Calculated properties

Calculations on fcc Ir (space group Fm3̄m) with MACE-MPA-0 (machine-learned potential) yield a cell volume V (4 atoms) of 57.37 Å³.
With WC, we obtain for Al₅Ru (space group P3̄m1) a cell volume V of 93.26 Å³, a number of atoms in the cell of 6 and a volume per atom of 15.54 Å³.
With optB88-vdW, we obtain for AuNb (space group P4/mmm) a cell volume V (Z = 1) of 35.39 Å³ and a volume per atom of 17.69 Å³.
Calculations on K₂O₇Cl (space group Pmn2₁) with GGA-PBEsol yield a cell volume V of 342.6 Å³, a number of formula units Z of 2 and a volume per atom of 17.13 Å³.